Simulation summary

MACE-MPA-0 (machine-learned potential) gives CsNaMoCl6 (#149) (-1.2% biaxial strain parallel to (0001)) a lowest optical phonon at the zone centre (negative if imaginary) of 15.88 cm⁻¹.

r2SCAN predicts that Ba2Zn5Si3 (P4mm) has an interband ε2 (0.5 eV) of 39, an interband ε2 (0.75 eV) of 19, an interband ε2 (1 eV) of 16, an interband ε2 (1.25 eV) of 18, an interband ε2 (1.5 eV) of 20 and an interband ε2 (2 eV) of 21.

r2SCAN gives SrGe2 (P-3m1) an elastic constant (C11) of 105 GPa, an elastic constant (C12) of 33.6 GPa, an elastic constant (C13) of 30.3 GPa, an elastic constant (C33) of 76.4 GPa, an elastic constant (C44) of 41.6 GPa and an elastic constant (C14) of -17.5 GPa.

r2SCAN predicts that Ag2AuAl (#139) has a mean Bader charge (Ag) of -0.14 e, a mean Bader charge (Au) of -1.12 e and a mean Bader charge (Al) of 1.40 e.